crystal & symmetry & system & functional & remark & result & observed \\
\hline
Nb2O5 & C2/c & - & r2SCAN+rVV10 & - & E$_{form}$ -2.90 eV per atom & Nb2O5 (monoclinic): formation enthalpy = -1897 kJ/mol (298 K) \\
Sr2MgIn4Al3 & P-4m2 & - & r2SCAN & - & electric field gradient V$_{zz}$ at Sr 2.06 ×10²¹ V/m²; η of the EFG at Sr 0.70; magnitude of C$_Q$(Sr) 15.2 MHz; highest nuclear quadrupole resonance frequency of strontium 2.42 MHz; electric field gradient V$_{zz}$ at Mg -1.06 ×10²¹ V/m²; η of the EFG at Mg 0.00 & - \\
PdGaF7 & C2 & - & r2SCAN+rVV10 & - & atomic volume 11.6 Å³/atom & - \\
La$_2$Zr$_2$O$_5$Te$_2$ & I4/mmm & - & r2SCAN shifted to the HSE06 gap + SOC & - & long-wavelength refractive index 2.48; high-frequency dielectric constant 6.17; n(589 nm) 2.75; birefringence Δn at long wavelengths 0.034; refractive-index anisotropy at 589 nm 0.150; direct absorption onset at α = 1 μm⁻¹ 2.05 eV & - \\
RbNaTiF$_6$ & P312 & - & HSE06 & - & computed E$_g$ (direct) 7.32 eV; computed band gap with SOC 7.31 eV & - \\
Al$_4$GeO$_8$ & C2/m & electron transport & r2SCAN + SOC & - & maximum power factor per unit relaxation time (PF/τ) at 300 K 2.7 ×10¹⁰ W/(m K² s); maximum power factor per unit relaxation time (PF/τ) at 600 K 7.5 ×10¹⁰ W/(m K² s); maximum power factor per unit relaxation time (PF/τ) at 900 K 13 ×10¹⁰ W/(m K² s) & - \\
YInSe$_2$ & R3m & - & r2SCAN+rVV10 & - & F$_{vib}$(50 K) 18 meV atom⁻¹; F$_{vib}$(100 K) 11 meV atom⁻¹; F$_{vib}$(200 K) -19 meV atom⁻¹; F$_{vib}$(298 K) -61 meV atom⁻¹; F$_{vib}$(600 K) -233 meV atom⁻¹; F$_{vib}$(1000 K) -521 meV atom⁻¹ & - \\
CsNaRuCl$_6$ & C2 & - & r2SCAN+rVV10 & - & VB1–VB2 splitting in the spin channel of the VBM 0.56 eV & - \\
ilmenite sodium bismuthate(V) & - & electron transport & r2SCAN + SOC & - & Seebeck coefficient S at T = 300 K and doping concentration 1e+18 cm⁻³ -376 μV/K; Seebeck coefficient S at T = 300 K and doping concentration 1e+19 cm⁻³ -188 μV/K; Seebeck coefficient S at T = 300 K and doping concentration 1e+20 cm⁻³ -58 μV/K & - \\
tetragonal scheelite BiVO4 & I41/a & +1.6% biaxial strain in the (001) plane, other dimensions held & HSE06 & - & m$_e$* 1.12 m0 & - \\
Au2PdAl & Fmmm & - & r2SCAN & metallic, and in good metals electrons carry most of the heat & bulk-to-shear modulus ratio 4.46; longitudinal sound velocity 3.79 km/s; transverse sound velocity 1.57 km/s; mean sound velocity v$_m$ 1.78 km/s; Debye temperature θ$_D$ 210 K; κ$_L$,min 0.61 W/mK & - \\
CaBi$_2$FeO$_6$ & R3 & - & r2SCAN+U and HSE06 & - & piezoelectric stress coefficient e$_{33}$ maximized over crystal orientation 2.40 C/m²; highest longitudinal piezoelectric charge constant d 23.3 pC/N; max. piezo charge constant d (shear mode) 44.1 pC/N; absolute value of the hydrostatic piezoelectric charge coefficient 11.3 pC/N; highest longitudinal piezoelectric coefficient g 61.4 mV m/N; maximum thickness-mode electromechanical coupling coefficient k_t² 10.1 % & - \\
InSeS & P2$_1$/c & - & r2SCAN+rVV10 & - & electric field gradient V$_{zz}$ at S -8.02 ×10²¹ V/m²; η of the EFG at S 0.38; magnitude of C$_Q$(S) 13.5 MHz; highest nuclear quadrupole resonance frequency of sulfur 6.88 MHz & - \\
ZrSeS & P3m1 & - & r2SCAN+rVV10 and r2SCAN & - & wavenumber of the most intense Raman band 234 cm⁻¹; percentage of the total Raman spectral area in the strongest line 79; absolute Raman efficiency of the dominant peak 9200 ×10⁻⁹ per cm per sr; total Raman scattering efficiency S 12000 ×10⁻⁹ per cm per sr; directionally averaged high-frequency permittivity 9.52 & - \\
LSO (lutetium orthosilicate) & - & hole carriers & r2SCAN + SOC & - & Seebeck coefficient S at T = 600 K and doping concentration 1e+18 cm⁻³ 755 μV/K; Seebeck coefficient S at T = 600 K and doping concentration 1e+19 cm⁻³ 556 μV/K; Seebeck coefficient S at T = 600 K and doping concentration 1e+20 cm⁻³ 357 μV/K; Seebeck coefficient S at T = 600 K and doping concentration 1e+21 cm⁻³ 147 μV/K & - \\
HfNi$_5$ & P6/mmm & - & r2SCAN & - & real part of the dielectric function at 633 nm -7.7; imaginary relative permittivity (2nk) at 633 nm 23 & - \\